Simulation summary

Calculations on MgCrVO5 [C2/c] with r2SCAN meta-GGA (remark: another spin order may be lower) yield a net magnetic moment of 3.00 μB per formula unit.
With HSE06+D3, we obtain for InVTe3 [P21/m] (remark: the magnetic order is undecided) a net magnetic moment of 2.0 μB per formula unit.